Calculated properties

compound; space group; system; theory; result
C1 N2 O1 Sc4; R-3m, No. 166; spin-orbit: if heavy; DFT-r2SCAN; "ω_log (r2SCAN, with any SOC correction) 36.6 meV; λ_ep⟨(ħω)²⟩ in r²SCAN, including any correction for spin–orbit coupling 611 meV²"
scandium monosulfide (ScS); P63/mmc, No. 194; spin-orbit: if heavy; DFT-r2SCAN; "ω_log (r2SCAN, with any SOC correction) 20.7 meV; London magnetic penetration depth of the defect-free crystal (r2SCAN plus any SOC correction) 60 nm; clean-limit coherence length (r2SCAN, with any SOC correction) 170 nm; spread of the SC gap Δ(k) over the FS (r2SCAN, incl. any SOC correction) 57 %; λ_ep⟨(ħω)²⟩ in r²SCAN, including any correction for spin–orbit coupling 303 meV²"